Computed values

Formula & Symmetry & Functional & Result \\
\hline
monoclinic Ir$_4$CuPd$_5$ & P2/m, No. 10 & PET-MAD-S 1.6 (machine-learned potential) & unit cell volume (10 atoms) 143.1 Å³ \\
Si3C2Ge & I-4m2 & PBE & conventional cell volume 160.7 Å³; number of formula units Z 2 \\
bixbyite In2O3 & Ia-3 & r2SCAN & volume of the conventional unit cell 1047 Å³; number of atoms in the cell 80; volume per atom 13.09 Å³ \\
tetragonal HfIrSb & P$\bar{4}$2m, No. 111 & PBEsol & unit cell volume (Z = 4) 252.6 Å³ \\
tetragonal AgLaCoAl$_2$ & P4/mmm, No. 123 & LDA & unit cell volume (5 atoms) 96.21 Å³ \\
rhombohedral YIn$_2$AlO$_6$ & R3, No. 146 & SCAN & cell volume V (hexagonal axes, 30 atoms) 359.2 Å³; volume per atom 11.97 Å³ \\
monoclinic MgZn$_2$O$_3$ & Cm, No. 8 & PBEsol & volume of the unit cell 284.5 Å³; number of formula units Z 4 \\
Cu2GaAlO4 & P-6m2 & r2SCAN & volume of the unit cell 166.3 Å³; number of atoms in the cell 16; volume per atom 10.39 Å³ \\
trigonal Li$_3$Cu$_2$Zn$_4$ & P$\bar{3}$m1, No. 164 & r2SCAN & unit cell volume (9 atoms) 117.0 Å³; volume per atom 13.00 Å³ \\
orthorhombic Al$_2$SSe$_2$ & Imm2, No. 44 & r2SCAN & unit cell volume (Z = 2) 243.7 Å³ \\
cubic caesium cadmium chloride & Pm$\bar{3}$m, No. 221 & PBEsol & volume of the unit cell 141.3 Å³; number of formula units Z 1; volume per atom 28.26 Å³ \\
cubic TaRh$_2$Al & Fm$\bar{3}$m, No. 225 & SCAN & volume of the unit cell (Z = 4) 234.4 Å³ \\